1. L12 MnPt₃ in No. 221: DFT-PBE unit cell volume (4 atoms) 60.60 Å³
2. SnBiSbTe₄ in No. 166: r²SCAN+rVV10 unit cell volume (hexagonal axes, Z = 6) 1401 Å³
3. LaGaAl₂Sb₄ in No. 8: DFT-PBE unit-cell volume (Z = 2) 499.2 Å³, volume per atom 31.20 Å³
4. Li₂Ca₅B₂N₆ in No. 10: DFT-r2SCAN volume of the conventional unit cell (15 atoms) 202.9 Å³
5. K₂TiF₆ (potassium fluorotitanate) in No. 164: DFT-r2SCAN conventional cell volume 129.5 Å³, number of formula units Z 1, volume per atom 14.39 Å³
6. Zr₃Au₂In in No. 123: DFT-r2SCAN unit-cell volume (Z = 1) 122.0 Å³
7. Sc₂Ti₂BiSb in No. 63: DFT-r2SCAN cell volume 516.2 Å³, number of atoms in the cell 24
8. TaSi in Cmmm: DFT-PBEsol unit cell volume 61.60 Å³, number of formula units Z 2
9. Rb₃CrNb₄(PO₄)₈ in No. 1: DFT-HSE06 unit cell volume (Z = 1) 771.8 Å³, volume per atom 16.08 Å³
10. NaGdGa₆ in No. 123: DFT-PBE unit-cell volume (Z = 1) 158.5 Å³, volume per atom 19.82 Å³
11. CuGe₂As₃ in No. 9: DFT-r2SCAN unit cell volume 528.7 Å³, number of formula units Z 4
12. diboron trisulfide-I: r²SCAN+D4 unit-cell volume 799.6 Å³, number of atoms in the cell 40, volume per atom 19.99 Å³
13. MgZn₃Ti₂O₈ in No. 9: DFT-r2SCAN volume of the unit cell 599.2 Å³, number of atoms in the cell 56, volume per atom 10.70 Å³
14. AuGa₃O₆ in No. 53: DFT-r2SCAN conventional cell volume 235.8 Å³, number of atoms in the cell 20
15. olivine-type CaMnGeO₄: r²SCAN+U+rVV10 unit cell volume 373.0 Å³, number of atoms in the cell 28
16. ZnSc₂InN in No. 123: DFT (LDA) cell volume V 78.78 Å³, number of formula units Z 1, volume per atom 15.76 Å³